DFT results

crystal  space group  case  theory  remark  result
monoclinic Ba₂GaGeN  P2₁/m, monoclinic  for T = 600 K  r²SCAN+rVV10  -  lattice thermal conductivity (a) 1.2 W/(m K); lattice thermal conductivity (b) 1.9 W/(m K); lattice thermal conductivity (c) 1.0 W/(m K)
triclinic GaAsSeS₃  P1, triclinic  for T = 600 K  r²SCAN+rVV10  -  lattice thermal conductivity 1.9 W/(m K); isotopically pure lattice thermal conductivity 1.9 W/(m K); lattice thermal conductivity in 100 nm grains 1.5 W/(m K); lattice thermal diffusivity 1.1 mm²/s; isochoric heat capacity 1.67 MJ/(m³ K); heat capacity weighted anharmonic linewidth percent of frequency 3.0
tetragonal Sr₂Cu₃O₄Br₂  I4/mmm, tetragonal  for T = 300 K  DFT-r2SCAN  -  lattice thermal conductivity 3.6 W/(m K); isotopically pure lattice thermal conductivity 3.6 W/(m K); lattice thermal conductivity in 100 nm grains 2.9 W/(m K); lattice thermal diffusivity 1.8 mm²/s; isochoric heat capacity 1.97 MJ/(m³ K); heat capacity weighted anharmonic linewidth percent of frequency 2.8
rhombohedral BaAl₂Sb₂O₇  R32, rhombohedral  for T = 300 K  DFT-r2SCAN  -  lattice thermal conductivity 2.8 W/(m K); isotopically pure lattice thermal conductivity 2.8 W/(m K); lattice thermal conductivity in 100 nm grains 2.2 W/(m K); lattice thermal diffusivity 1.6 mm²/s; isochoric heat capacity 1.78 MJ/(m³ K); heat capacity weighted anharmonic linewidth percent of frequency 2.1
titanite-type CaGe₂O₅  C2/c, monoclinic  for T = 600 K  DFT-r2SCAN  -  lattice thermal conductivity 3.7 W/(m K); isotopically pure lattice thermal conductivity 3.7 W/(m K); lattice thermal conductivity in 100 nm grains 3.2 W/(m K); lattice thermal diffusivity 1.1 mm²/s; isochoric heat capacity 3.31 MJ/(m³ K); heat capacity weighted anharmonic linewidth percent of frequency 4.2
orthorhombic Mg₂OSe  Pmmn, orthorhombic  for T = 600 K  DFT-r2SCAN  -  lattice thermal conductivity 3.9 W/(m K); isotopically pure lattice thermal conductivity 4.0 W/(m K); lattice thermal conductivity in 100 nm grains 3.2 W/(m K); lattice thermal diffusivity 1.5 mm²/s; isochoric heat capacity 2.62 MJ/(m³ K); heat capacity weighted anharmonic linewidth percent of frequency 4.7
tetragonal YZnAsO  P4/nmm, tetragonal  for T = 300 K  DFT-r2SCAN  -  lattice thermal conductivity 5.4 W/(m K); isotopically pure lattice thermal conductivity 5.4 W/(m K); lattice thermal conductivity in 100 nm grains 3.9 W/(m K); lattice thermal diffusivity 2.5 mm²/s; isochoric heat capacity 2.15 MJ/(m³ K); heat capacity weighted anharmonic linewidth percent of frequency 2.4
monoclinic PdGeS₃  C2/m, monoclinic  for T = 600 K  r²SCAN+rVV10  -  lattice thermal conductivity (a) 0.74 W/(m K); lattice thermal conductivity (b) 20 W/(m K); lattice thermal conductivity (c) 0.95 W/(m K)
monoclinic Ca₂LaNbO₆  Pc, monoclinic  for T = 300 K  DFT-r2SCAN  -  lattice thermal conductivity (a) 1.5 W/(m K); lattice thermal conductivity (b) 1.6 W/(m K); lattice thermal conductivity (c) 1.6 W/(m K)
SrRuN3  P2/m  at 600 K  DFT-r2SCAN  metallic, and in good metals electrons carry most of the heat; the lattice part leaves out scattering by electrons, so may be too high  lattice thermal conductivity (a) 2.1 W/(m K); lattice thermal conductivity (b) 1.1 W/(m K); lattice thermal conductivity (c) 2.0 W/(m K)
rhombohedral CsGdS₂  R3̄m, rhombohedral  for T = 300 K  r²SCAN+rVV10  -  lattice thermal conductivity (a) 4.3 W/(m K); lattice thermal conductivity (b) 4.3 W/(m K); lattice thermal conductivity (c) 2.8 W/(m K)
Ce3CuSiS7  P63  at 300 K  DFT-r2SCAN  -  lattice thermal conductivity (a) 2.1 W/(m K); lattice thermal conductivity (b) 2.1 W/(m K); lattice thermal conductivity (c) 2.9 W/(m K)
tetragonal TmBi₂O₄I  P4/mmm, tetragonal  for T = 300 K  DFT-r2SCAN  -  lattice thermal conductivity (a) 7.2 W/(m K); lattice thermal conductivity (b) 7.2 W/(m K); lattice thermal conductivity (c) 1.3 W/(m K)
Sc3GaO6  Cmc21  at 600 K  DFT-r2SCAN  -  lattice thermal conductivity 2.7 W/(m K); isotopically pure lattice thermal conductivity 2.7 W/(m K); lattice thermal conductivity in 100 nm grains 2.4 W/(m K); lattice thermal diffusivity 0.77 mm²/s; isochoric heat capacity 3.47 MJ/(m³ K); heat capacity weighted anharmonic linewidth percent of frequency 5.2
tetragonal platinum(II) sulfide  P4₂/mmc, tetragonal  for T = 600 K  DFT-r2SCAN  -  lattice thermal conductivity 33 W/(m K); isotopically pure lattice thermal conductivity 34 W/(m K); lattice thermal conductivity in 100 nm grains 17 W/(m K); lattice thermal diffusivity 15 mm²/s; isochoric heat capacity 2.14 MJ/(m³ K); heat capacity weighted anharmonic linewidth percent of frequency 0.51
chalcopyrite In₀.₅Ga₀.₅P  -  for T = 300 K  DFT-r2SCAN  -  lattice thermal conductivity (a) 43 W/(m K); lattice thermal conductivity (b) 43 W/(m K); lattice thermal conductivity (c) 38 W/(m K)